First-principles data

compound	symmetry	functional	remark	result
tetragonal MnPd	P4/mmm	PBEsol	not the ground state	conventional cell volume 28.78 Å³; number of formula units Z 1
trigonal MgCoC	P3	r2SCAN	-	conventional cell volume (72 atoms) 986.4 Å³
SrHf4Se8	R-3m	r2SCAN	-	conventional cell volume (hexagonal axes) 1087 Å³; number of formula units Z 3
tetragonal Sc2ZrN3	I4/mmm	r2SCAN	-	conventional cell volume 139.0 Å³; number of formula units Z 2